Computed values

TiTa2N3 [P63/mmc] by DFT-r2SCAN => unit-cell volume (Z = 2) 123.7 Å³, volume per atom 10.31 Å³
NbV2Mo [P4/mmm] by DFT-r2SCAN => unit cell volume (Z = 1) 60.12 Å³